DFT results

Formula & Space group & Method & Remark & Result \\
\hline
cobalt chromium tungsten oxide (CoCrWO6) & P312 & r2SCAN & the magnetic order is undecided & total magnetic moment per formula unit 3.00 μB \\
Be2Nb2O7 & C2/c & HSE06 & - & total spin moment 0.00 μB per formula unit \\
FeNiPd & Imm2 & r2SCAN & - & magnetic moment per formula unit 4.12 μB \\
CrPS2 & C2/m & PBEsol & doubtful: it relaxed to a cell whose proportions differ from the given one's by over 8% & net moment per formula unit 0.00 μB \\
hafnium titanium molybdenum oxide (HfTiMoO6) & P42nm & r²SCAN+U & - & net moment m per formula unit 0.00 Bohr magnetons \\
yttrium indium arsenide (Y2InAs) & Cmcm & r2SCAN & - & total magnetic moment per formula unit 0.00 μB \\
AlMoS3 & R-3 & r2SCAN & - & total magnetic moment 0.00 μB per formula unit \\
calcium mercury iron oxide (Ca2Hg2FeO5) & R3m & r²SCAN+U & - & magnetic moment per formula unit 0.00 μB \\